At the r2SCAN meta-GGA level, orthorhombic SiB3 [Imma] shows a s11(0 K) of 3.47 1/TPa, a s22(0 K) of 2.72 1/TPa, a s33(0 K) of 2.87 1/TPa, a s12(0 K) of -0.35 1/TPa, a s13(0 K) of -0.55 1/TPa and a s23(0 K) of -0.46 1/TPa.

According to r2SCAN meta-GGA, orthorhombic Ag2GeS3 [Cmc2_1] has a s11(0 K) of 29.1 1/TPa, a s22(0 K) of 23.9 1/TPa, a s33(0 K) of 17.4 1/TPa, a s12(0 K) of -13.8 1/TPa, a s13(0 K) of -5.74 1/TPa and a s23(0 K) of -6.55 1/TPa.

According to r2SCAN+U, orthorhombic barium nickel oxide (BaNiO2) [Cmcm] has a s11(0 K) of 7.60 1/TPa, a s22(0 K) of 8.31 1/TPa, a s33(0 K) of 7.61 1/TPa, a s12(0 K) of -3.01 1/TPa, a s13(0 K) of 0.02 1/TPa and a s23(0 K) of -2.63 1/TPa.